Simulation summary

According to PBEsol, Cs8Pt (space group I4/m) (compare: mixture) has a volume calculated with the PBEsol functional of 84.21 Å³/atom and an energy of formation ΔEf (GGA-PBEsol) of 0.059 eV/atom.